{"compound": "Ca4Pd3Au", "space_group": "P4/mmm", "method": "r²SCAN", "CIELAB lightness": 85, "color coordinate a*": 3, "CIE b*": 11, "C*ab": 11}
{"compound": "La3BiN", "space_group": "P63/mmc", "method": "r2SCAN+rVV10", "CIELAB lightness": 62, "color coordinate a*": 1, "CIE b*": -4, "C*ab": 4}